Q: What does r2SCAN+rVV10 give for Mn2Te3 in C2/m, no. 12?
A: The average QTAIM atomic volume of Mn is 12.9 Å^3 and the average QTAIM atomic volume of Te is 35.4 Å^3.

Task: estimate the DFT-r2SCAN result for RhV8 in I4/mmm, no. 139.
Answer: average QTAIM atomic volume of V 12.5 Å^3 and average QTAIM atomic volume of Rh 19.2 Å^3

Task: estimate the r2SCAN+rVV10 result for Cl2I4K2Zr in C2/m, no. 12.
Answer: average QTAIM atomic volume of K 23.9 Å^3, average QTAIM atomic volume of Zr 13.2 Å^3, average QTAIM atomic volume of I 49.3 Å^3 and average QTAIM atomic volume of Cl 32.9 Å^3

Q: What does DFT-r2SCAN give for WFe5 in P4/mmm?
A: The average QTAIM atomic volume of W is 15.2 Å^3 and the average QTAIM atomic volume of Fe is 11.7 Å^3.

Q: What does DFT-r2SCAN give for CrNTi in P4/nmm, no. 129?
A: The average QTAIM atomic volume of Cr is 13.2 Å^3, the average QTAIM atomic volume of Ti is 8.2 Å^3 and the average QTAIM atomic volume of N is 10.8 Å^3.

Task: estimate the DFT-r2SCAN result for SrPt4In in F-43m.
Answer: average QTAIM atomic volume of Sr 15.7 Å^3, average QTAIM atomic volume of Pt 19.8 Å^3 and average QTAIM atomic volume of In 18.8 Å^3

Task: estimate the DFT-r2SCAN result for Co5Sc4Zr in P4/mmm, no. 123.
Answer: average QTAIM atomic volume of Sc 10.8 Å^3, average QTAIM atomic volume of Zr 13.9 Å^3 and average QTAIM atomic volume of Co 20.0 Å^3

Q: What does r2SCAN+rVV10 give for C16H12BrNO3 in P-1?
A: The average QTAIM atomic volume of C is 9.7 Å^3, the average QTAIM atomic volume of H is 5.7 Å^3, the average QTAIM atomic volume of O is 16.9 Å^3, the average QTAIM atomic volume of N is 14.4 Å^3 and the average QTAIM atomic volume of Br is 35.8 Å^3.

Q: What does DFT-r2SCAN give for Sr3Ta4O12 in Im-3?
A: The average QTAIM atomic volume of Sr is 15.9 Å^3, the average QTAIM atomic volume of Ta is 9.4 Å^3 and the average QTAIM atomic volume of O is 13.8 Å^3.

Q: What does DFT-r2SCAN give for Cr12Ga2Mg3Se24 in I-4m2, no. 119?
A: The average QTAIM atomic volume of Mg is 6.8 Å^3, the average QTAIM atomic volume of Ga is 15.5 Å^3, the average QTAIM atomic volume of Cr is 10.8 Å^3 and the average QTAIM atomic volume of Se is 29.9 Å^3.

Task: estimate the DFT-r2SCAN result for Au2InGa2 in P21/m.
Answer: average QTAIM atomic volume of Au 24.3 Å^3, average QTAIM atomic volume of In 18.5 Å^3 and average QTAIM atomic volume of Ga 16.8 Å^3

Task: estimate the DFT-r2SCAN result for Ti6InSi in P-6m2.
Answer: average QTAIM atomic volume of Ti 14.0 Å^3, average QTAIM atomic volume of In 25.4 Å^3 and average QTAIM atomic volume of Si 24.4 Å^3

Task: estimate the DFT-r2SCAN result for S4Sc2YZr in P2/m, no. 10.
Answer: average QTAIM atomic volume of Y 14.4 Å^3, average QTAIM atomic volume of Sc 10.7 Å^3, average QTAIM atomic volume of Zr 15.1 Å^3 and average QTAIM atomic volume of S 24.3 Å^3

Task: estimate the r2SCAN+rVV10 result for C15H12O4 in P21.
Answer: average QTAIM atomic volume of C 9.7 Å^3, average QTAIM atomic volume of H 5.8 Å^3 and average QTAIM atomic volume of O 16.4 Å^3

Task: estimate the DFT-r2SCAN result for Ca6MgZn in I4/mmm, no. 139.
Answer: average QTAIM atomic volume of Ca 29.7 Å^3, average QTAIM atomic volume of Mg 55.4 Å^3 and average QTAIM atomic volume of Zn 49.6 Å^3

Q: What does DFT-r2SCAN give for TiTa2Ru5B2 in P4/mbm?
A: The average QTAIM atomic volume of Ti is 8.7 Å^3, the average QTAIM atomic volume of Ta is 13.0 Å^3, the average QTAIM atomic volume of Ru is 16.0 Å^3 and the average QTAIM atomic volume of B is 7.2 Å^3.